Formula & Symmetry & Functional & Result \\
\hline
CaZn(CO3)2 & I-42d & r2SCAN & conventional cell volume (Z = 4) 454.8 Å³ \\
GaAlNAs & Pmn21 & vdW-DF-cx & unit-cell volume 127.7 Å³; number of formula units Z 2; volume per atom 15.96 Å³ \\